Zr3CP (space group Cmcm) by PET-OMAD-S (machine-learned potential) → unit cell volume (Z = 4) 323.3 Å³
HfRhAg3O5 (space group C2/m) by r2SCAN meta-GGA → unit cell volume (Z = 4) 556.4 Å³
TlCl2Br (space group Cm) by SCAN+rVV10 → unit cell volume 468.4 Å³, number of atoms in the cell 16
Li4IBr3 (space group Pm-3m) by DFT-LDA → unit cell volume 162.4 Å³, number of formula units Z 1